With r²SCAN, we obtain for Lu2Ni12As7 (P-6) a formation energy relative to the convex hull of 0.0 meV/atom, an atomisation energy per atom of 4.55 eV/atom, a DOS at EF of 0.52 per eV per atom, a bare linear specific-heat coefficient γb of 25.8 mJ/(mol K²) and a D_calc of 9.35 g/cm³.

Calculations on FeRhPd2Pt2 (Pmc21, #26) with r²SCAN yield a formation energy relative to the convex hull of 11 meV/atom, an atomisation energy per atom of 5.12 eV/atom, a DOS at EF of 0.80 per eV per atom, a bare linear specific-heat coefficient γb of 11.28 mJ/(mol K²), a D_calc of 14.56 g/cm³ and a formation energy with SOC of -0.170 eV/atom.

With r²SCAN, we obtain for CeBiPuO2 (I4mm, #107) a formation energy relative to the convex hull of 0.0 meV/atom, an atomisation energy per atom of 5.77 eV/atom, a DOS at EF of 0.89 per eV per atom, a bare linear specific-heat coefficient γb of 10.50 mJ/(mol K²), a D_calc of 9.74 g/cm³ and a formation energy with SOC of -2.740 eV/atom.

Calculations on Nb6InSn (Pm-3, #200) (SL with (m, n) = (1, 1)) with PBEsol+DMFT yield a Sommerfeld coefficient γ of 40.600 mJ/(mol K²).

With r²SCAN, we obtain for Fe2Co8Rh (C2/m, #12) a formation energy relative to the convex hull of 99 meV/atom, an atomisation energy per atom of 4.77 eV/atom, a DOS at EF of 0.72 per eV per atom, a bare linear specific-heat coefficient γb of 18.6 mJ/(mol K²) and a D_calc of 9.08 g/cm³.

As measured, LaRh2 (Fd-3m) has a Sommerfeld coefficient of 6.39 mJ/(mol K²). With r²SCAN, we obtain for C15 LaRh2 (Fd-3m) a formation energy relative to the convex hull of 0.0 meV/atom, an atomisation energy per atom of 5.67 eV/atom, a DOS at EF of 0.41 per eV per atom, a bare linear specific-heat coefficient γb of 2.88 mJ/(mol K²) and a D_calc of 10.22 g/cm³.

Calculations on Sr5Ga2N4 (Cmce, #64) with r²SCAN yield a constant-volume heat capacity (Cv, 50 K) of 73 J/(mol K), a constant-volume heat capacity (Cv, 100 K) of 147 J/(mol K), a constant-volume heat capacity (Cv, 200 K) of 217 J/(mol K), a constant-volume heat capacity (Cv, 298 K) of 244 J/(mol K), a constant-volume heat capacity (Cv, 600 K) of 266 J/(mol K) and a constant-volume heat capacity (Cv, 1000 K) of 272 J/(mol K).

With PBEsol+DMFT, we obtain for Ge3NbO8 (Cmmm) (on the lattice of Hf3NbO8) a Sommerfeld coefficient γ of 6.13 mJ/(mol K²).

With r²SCAN+rVV10, we obtain for a-Hf–Si–O (27.3 at.% Hf, 6 at.% Si and 66.7 at.% O) (remark: a learned potential made the glass) a lattice vibrational entropy at room temperature of 2.32 k_B per atom and a zero-point energy per atom of 74.1 meV/atom.

With r²SCAN, we obtain for ScZr5N4 (C2/m, #12) a formation energy relative to the convex hull of 66 meV/atom, an atomisation energy per atom of 6.77 eV/atom, a DOS at EF of 0.39 per eV per atom, a bare linear specific-heat coefficient γb of 9.3 mJ/(mol K²) and a D_calc of 6.38 g/cm³.

When NaF (Fm-3m) is measured, the standard entropy is 51.21 J/(mol K) (298 K). Calculations on rock-salt NaF with r²SCAN, harmonic yield a first phonon band gap edge ratio from r2SCAN (upper/lower, 1 when there is no gap) of 1, a DFT-r2SCAN zero point energy of 43.2 meV/atom and an entropy of lattice vibrations at 298 K at the r2SCAN level of 49.2 J/(mol K).

Calculations on Sc3RuPt2Ga3 (P-62m, #189) with r²SCAN yield a formation energy relative to the convex hull of 0.0 meV/atom, an atomisation energy per atom of 5.25 eV/atom, a DOS at EF of 0.54 per eV per atom, a bare linear specific-heat coefficient γb of 11.43 mJ/(mol K²), a D_calc of 9.13 g/cm³ and a formation energy with SOC of -0.994 eV/atom.

Calculations on Fe2Co5 (C2/m, #12) with PBEsol+DMFT yield a Sommerfeld coefficient γ of 73.22 mJ/(mol K²).

With r²SCAN, we obtain for Co3NiSi8 (Pm-3m, #221) a constant-volume heat capacity (Cv, 50 K) of 19 J/(mol K), a constant-volume heat capacity (Cv, 100 K) of 90 J/(mol K), a constant-volume heat capacity (Cv, 200 K) of 205 J/(mol K), a constant-volume heat capacity (Cv, 298 K) of 251 J/(mol K), a constant-volume heat capacity (Cv, 600 K) of 286 J/(mol K) and a constant-volume heat capacity (Cv, 1000 K) of 294 J/(mol K).

Calculations on IrCo3 (Pm-3m, #221) with PBEsol+DMFT yield a Sommerfeld coefficient γ of 47.88 mJ/(mol K²).

Calculations on Ti2WC2 (R3m, #160) with PBEsol+DMFT yield a Sommerfeld coefficient γ of 3.505 mJ/(mol K²).